Computed values

* niobium monosulfide (P-6m2): DFT-PBEsol ab-plane electron-phonon resistivity at 300 K 20.17 μΩ-cm, phonon-limited resistivity along the c axis at 300 K 11.29 μΩ-cm, electron-phonon coupling constant λ 0.554, average distance an electron travels between collisions at 300 K 5.165 nm
* Pt3Au (P-6m2): DFT (r2SCAN) ab-plane electron-phonon resistivity at 300 K 13.73 μΩ-cm, phonon-limited resistivity along the c axis at 300 K 26.48 μΩ-cm, electron-phonon coupling constant λ 0.603, average distance an electron travels between collisions at 300 K 5.015 nm
* RuPt2Li (P4/mmm), on the lattice of RuPt2Au: DFT-PBEsol ab-plane electron-phonon resistivity at 300 K 10.60 μΩ-cm, phonon-limited resistivity along the c axis at 300 K 39.90 μΩ-cm, electron-phonon coupling constant λ 0.421, average distance an electron travels between collisions at 300 K 6.044 nm
* MgTi (P-6m2): DFT-PBEsol ab-plane electron-phonon resistivity at 300 K 35.56 μΩ-cm, phonon-limited resistivity along the c axis at 300 K 541.1 μΩ-cm, electron-phonon coupling constant λ 0.459, average distance an electron travels between collisions at 300 K 5.615 nm
* CuZn3 (I4/mmm): DFT (r2SCAN) ab-plane electron-phonon resistivity at 300 K 3.926 μΩ-cm, phonon-limited resistivity along the c axis at 300 K 4.195 μΩ-cm, electron-phonon coupling constant λ 0.280, average distance an electron travels between collisions at 300 K 23.35 nm
* In1 Ta3 (P4/mmm), +1.6% uniaxial strain along [001]: DFT (r2SCAN) ab-plane electron-phonon resistivity at 300 K 22.43 μΩ-cm, phonon-limited resistivity along the c axis at 300 K 56.86 μΩ-cm, electron-phonon coupling constant λ 0.347, average distance an electron travels between collisions at 300 K 6.338 nm
* ordered Hf0.5Zr0.5N (P63/mmc): DFT (r2SCAN) (remark: doubtful) ab-plane electron-phonon resistivity at 300 K 58.75 μΩ-cm, phonon-limited resistivity along the c axis at 300 K 22.70 μΩ-cm, electron-phonon coupling constant λ 0.109, average distance an electron travels between collisions at 300 K 23.61 nm